Simulation summary

Al-Ti-Hf-O glass (cation ratio Al:Ti:Hf = 65:19:16) | r²SCAN+rVV10 (remark: a learned potential made the glass) | harmonic phonon specific heat at 100 K 0.172 kJ/(kg K) | harmonic phonon specific heat at 150 K 0.294 kJ/(kg K) | harmonic phonon specific heat at 200 K 0.399 kJ/(kg K) | harmonic phonon specific heat at 250 K 0.484 kJ/(kg K) | harmonic phonon specific heat at 300 K 0.549 kJ/(kg K) | harmonic phonon specific heat at 400 K 0.638 kJ/(kg K)
amorphous Mo44B40N10W6 | DFT (r2SCAN) (remark: a learned potential made the glass) | harmonic phonon specific heat at 100 K 0.140 kJ/(kg K) | harmonic phonon specific heat at 150 K 0.206 kJ/(kg K) | harmonic phonon specific heat at 200 K 0.256 kJ/(kg K) | harmonic phonon specific heat at 250 K 0.293 kJ/(kg K) | harmonic phonon specific heat at 300 K 0.321 kJ/(kg K) | harmonic phonon specific heat at 400 K 0.357 kJ/(kg K)
arsenic-selenium-sulfur glass (18 at.% As, 43 at.% Se and 39 at.% S) | r²SCAN+rVV10 (remark: a learned potential made the glass) | harmonic phonon specific heat at 500 K 0.403 kJ/(kg K) | harmonic phonon specific heat at 600 K 0.407 kJ/(kg K)
amorphous Sb5S48Te47 | r²SCAN+rVV10 (remark: a learned potential made the glass) | harmonic phonon specific heat at 100 K 0.213 kJ/(kg K) | harmonic phonon specific heat at 150 K 0.250 kJ/(kg K) | harmonic phonon specific heat at 200 K 0.269 kJ/(kg K) | harmonic phonon specific heat at 250 K 0.280 kJ/(kg K) | harmonic phonon specific heat at 300 K 0.287 kJ/(kg K) | harmonic phonon specific heat at 400 K 0.295 kJ/(kg K)
SiC1.275N0.225 glass (density 2.881 g/cm³) | r²SCAN+rVV10 (remark: a learned potential made the glass) | harmonic phonon specific heat at 500 K 1.03 kJ/(kg K) | harmonic phonon specific heat at 600 K 1.10 kJ/(kg K)
La-Zr-O glass (cation ratio La:Zr = 71:29) | r²SCAN+rVV10 (remark: a learned potential made the glass) | harmonic phonon specific heat at 100 K 0.175 kJ/(kg K) | harmonic phonon specific heat at 150 K 0.251 kJ/(kg K) | harmonic phonon specific heat at 200 K 0.303 kJ/(kg K) | harmonic phonon specific heat at 250 K 0.338 kJ/(kg K) | harmonic phonon specific heat at 300 K 0.361 kJ/(kg K) | harmonic phonon specific heat at 400 K 0.390 kJ/(kg K)
cobalt-niobium-iron-silicon glass (73 at.% Co, 16 at.% Nb, 6 at.% Fe and 5 at.% Si) | DFT (r2SCAN) (remark: a learned potential made the glass; some cells are partly ordered) | harmonic phonon specific heat at 500 K 0.386 kJ/(kg K) | harmonic phonon specific heat at 600 K 0.390 kJ/(kg K)
amorphous C55H45 at 2.090 g/cm³ | r²SCAN+rVV10 (remark: a learned potential made the glass; the glass is under strong stress) | harmonic phonon specific heat at 100 K 0.171 kJ/(kg K) | harmonic phonon specific heat at 150 K 0.346 kJ/(kg K) | harmonic phonon specific heat at 200 K 0.536 kJ/(kg K) | harmonic phonon specific heat at 250 K 0.737 kJ/(kg K) | harmonic phonon specific heat at 300 K 0.942 kJ/(kg K) | harmonic phonon specific heat at 400 K 1.34 kJ/(kg K)
Si30.5B8.6O34.7N26.2 glass | r²SCAN+rVV10 (remark: a learned potential made the glass) | harmonic phonon specific heat at 100 K 0.211 kJ/(kg K) | harmonic phonon specific heat at 150 K 0.365 kJ/(kg K) | harmonic phonon specific heat at 200 K 0.505 kJ/(kg K) | harmonic phonon specific heat at 250 K 0.627 kJ/(kg K) | harmonic phonon specific heat at 300 K 0.732 kJ/(kg K) | harmonic phonon specific heat at 400 K 0.895 kJ/(kg K)
nickel-cobalt-silicon glass (56 at.% Ni, 29 at.% Co and 15 at.% Si) | DFT (r2SCAN) (remark: a learned potential made the glass; some cells are partly ordered) | harmonic phonon specific heat at 500 K 0.445 kJ/(kg K) | harmonic phonon specific heat at 600 K 0.450 kJ/(kg K)
Ga-In-Sn-Zn-O glass (cation ratio Ga:In:Sn:Zn = 30:29:29:12) | r²SCAN+rVV10 (remark: a learned potential made the glass) | harmonic phonon specific heat at 100 K 0.176 kJ/(kg K) | harmonic phonon specific heat at 150 K 0.259 kJ/(kg K) | harmonic phonon specific heat at 200 K 0.323 kJ/(kg K) | harmonic phonon specific heat at 250 K 0.371 kJ/(kg K) | harmonic phonon specific heat at 300 K 0.406 kJ/(kg K) | harmonic phonon specific heat at 400 K 0.450 kJ/(kg K)
cobalt-chromium-boron-phosphorus glass (72 at.% Co, 5 at.% Cr, 12 at.% B and 11 at.% P) | DFT (r2SCAN) (remark: a learned potential made the glass) | harmonic phonon specific heat at 100 K 0.230 kJ/(kg K) | harmonic phonon specific heat at 150 K 0.326 kJ/(kg K) | harmonic phonon specific heat at 200 K 0.382 kJ/(kg K) | harmonic phonon specific heat at 250 K 0.417 kJ/(kg K) | harmonic phonon specific heat at 300 K 0.439 kJ/(kg K) | harmonic phonon specific heat at 400 K 0.464 kJ/(kg K)